[PET-OMat-S (machine-learned potential)] SnSi5C6 in R3: unit cell volume (hexagonal axes, 36 atoms) = 408.9 Å³
[r²SCAN] AlFe8 in R-3: volume of the unit cell (hexagonal axes) = 318.6 Å³, number of atoms in the cell = 27, volume per atom = 11.80 Å³
[r²SCAN] Cu2RbH3 in Cmcm: unit cell volume (24 atoms) = 377.3 Å³
[r²SCAN] Al3In3Sb2As4 in P3m1: unit cell volume (Z = 1) = 333.8 Å³
[HSE06] Cr5Si3 in I4/mcm: volume of the unit cell (Z = 4) = 433.9 Å³
[GGA-PBE] TiAl3O6 in R3: conventional cell volume (hexagonal axes) = 279.0 Å³, number of atoms in the cell = 30
[PW91] rock-salt zinc sulfide in Fm-3m: volume of the conventional unit cell (8 atoms) = 134.7 Å³
[r2SCAN+rVV10] VBr2 in Pnn2: volume of the conventional unit cell (18 atoms) = 440.8 Å³
[SevenNet-0 (machine-learned potential)] AuScO2 in R-3m: cell volume V (hexagonal axes, 12 atoms) = 171.1 Å³, volume per atom = 14.26 Å³
[GGA-PBE] TaVO5 in Pm: cell volume V (Z = 1) = 90.41 Å³, volume per atom = 12.92 Å³
[r²SCAN] Y2RuO5 in P42/m: unit cell volume = 427.2 Å³, number of formula units Z = 4
[GGA-PBEsol] cubic perovskite barium ruthenate in Pm-3m (remark: doubtful): unit-cell volume (Z = 1) = 63.09 Å³